## Mn4Pd5Ag [Pmmm]
DFT (r2SCAN) results
states at the Fermi level per eV per atom of its element (Mn 3d): 0.096
states at the Fermi level per eV per atom of its element (Pd 4d): 0.051
states at the Fermi level per eV per atom of its element (Ag 4d): 0.038

## Tl₂CdPuSe₄ [No. 10]
r2SCAN+rVV10 shifted to the HSE06 gap results
refractive index at long wavelengths: 3.65
electronic permittivity: 13.3
refractive index at 589 nm: 3.07
birefringence at long wavelengths: 0.648
birefringence at 589 nm: 0.247
onset of direct absorption at 1 per μm: 0.43 eV

## VTi₅ZrN₇ [No. 160]
DFT (r2SCAN) results
remark: doubtful: it includes the strain energy of another functional's geometry
formation energy: -1.83 eV/atom

## In₂Ga₂BAs₅ [No. 44], Imm2 order with 20% unlike pairs
DFT (PBEsol) results
remark: doubtful: it relaxed to a cell whose proportions differ from the given one's by over 8%
theoretical band gap: 0.00 eV